MACE-MPA-0 (machine-learned potential) predicts that Sn3GeSe4 in Imma has a volume of the unit cell of 866.3 Å³ and a number of formula units Z of 4.
PBE predicts that VNbTa2Ti4Si8 in Cmmm has a unit-cell volume (Z = 2) of 478.7 Å³ and a volume per atom of 14.96 Å³.
r2SCAN+rVV10 predicts that Cu2TlBr2Cl in Cmcm has a unit cell volume (Z = 4) of 598.8 Å³.
r2SCAN predicts that BiSeBr in Pnma has a conventional cell volume of 384.8 Å³, a number of formula units Z of 4 and a volume per atom of 32.07 Å³.
PBEsol gives TaTi3C2As2 in P3m1 a unit cell volume of 105.3 Å³ and a number of formula units Z of 1.
r2SCAN predicts that Mg3ZnSe3Te in Pm has a unit-cell volume of 216.2 Å³, a number of atoms in the cell of 8 and a volume per atom of 27.03 Å³.
r2SCAN predicts that Ta9Ni2S6 in P-62m has a unit cell volume (17 atoms) of 301.9 Å³.
r2SCAN gives VKTeO6 in P-31c a cell volume (Z = 2) of 268.2 Å³.
PBEsol gives PbZnAg2Ba in Imm2 a unit-cell volume of 248.1 Å³, a number of formula units Z of 2 and a volume per atom of 24.81 Å³.
r2SCAN predicts that Al3Pt2La in P6/mmm has a unit cell volume of 111.5 Å³ and a number of atoms in the cell of 6.
PBE gives ZnMn in Pm-3m a unit-cell volume of 26.95 Å³ and a number of atoms in the cell of 2.
r2SCAN+D3(BJ)-ATM predicts that Nb2CaBaO6 in P4/mmm has a volume of the conventional unit cell of 131.8 Å³ and a number of formula units Z of 1.
r2SCANh predicts that Ir2BaO5 in P-1 has a cell volume V (16 atoms) of 242.6 Å³.
r2SCANh predicts that CuAg8As7Se16 in P-1 has a volume of the unit cell (32 atoms) of 721.3 Å³.
PBEsol gives Ba7Bi3O2 in I4/mmm a unit cell volume (Z = 2) of 815.4 Å³.
HSE06 predicts that Ga2InTe3 in C2/m has a unit cell volume of 847.7 Å³ and a number of atoms in the cell of 24.
GAM gives Ga3CdZn2V in C2/m a cell volume V of 246.1 Å³ and a number of formula units Z of 2.
PBEsol predicts that Sc2ZrNiCu2Ga3 in Amm2 has a unit cell volume (Z = 2) of 280.1 Å³.
HSEsol predicts that AuCs in Cmcm has a cell volume V (8 atoms) of 311.0 Å³.
PET-OMat-S (machine-learned potential) predicts that Al4NiPt2 in R-3m has a cell volume (hexagonal axes, Z = 3) of 315.7 Å³.
PET-OMAD-S (machine-learned potential) gives LaPd2As2 in I4/mmm a unit cell volume (10 atoms) of 190.8 Å³.
PBE gives NbHfC2 in R-3m a conventional cell volume (hexagonal axes, 12 atoms) of 142.1 Å³.
r2SCAN+rVV10 gives AlSmSF4 in C2/m a cell volume (Z = 20) of 1929 Å³.
optB88-vdW predicts that orthorhombic CaF2 has a unit cell volume of 150.2 Å³ and a number of atoms in the cell of 12.
r2SCAN gives RhRb5SeO2 in P4/mmm a unit cell volume (Z = 1) of 291.4 Å³.
r2SCAN predicts that CsCl-type CaPd in Pm-3m has a unit-cell volume (2 atoms) of 43.02 Å³ and a volume per atom of 21.51 Å³.
r2SCAN+rVV10 predicts that La2K2Se3 in R-3m has a conventional cell volume (hexagonal axes) of 753.3 Å³ and a number of atoms in the cell of 21.
r2SCAN+rVV10 gives C8H4CuN2O4 in Pnma a conventional cell volume of 746.3 Å³ and a number of formula units Z of 4.
r2SCAN predicts that RuSc15Ge32 in Cm has a unit cell volume (96 atoms) of 1744 Å³ and a volume per atom of 18.17 Å³.
PBEsol predicts that Fe2LuLaO6 in R32 (remark: doubtful) has a conventional cell volume (hexagonal axes) of 322.3 Å³, a number of formula units Z of 3 and a volume per atom of 10.74 Å³.
PET-OMAD-S (machine-learned potential) predicts that Bi2Zr3P in Cmcm has a unit cell volume (Z = 4) of 526.0 Å³ and a volume per atom of 21.92 Å³.
r2SCAN+rVV10 predicts that In13GdSe21 in R3 has a unit cell volume (hexagonal axes, Z = 3) of 2922 Å³.